| formula | symmetry | functional | remark | highest zone-center phonon [cm⁻¹] |
|---|---|---|---|---|
| orthorhombic calcium niobium oxide CaNb3O6 | Immm, no. 71 | r²SCAN | without LO-TO splitting | 666 |
| orthorhombic lithium niobium oxide LiNb2O5 | Cmcm, no. 63 | PBEsol+U | without LO-TO splitting | 797 |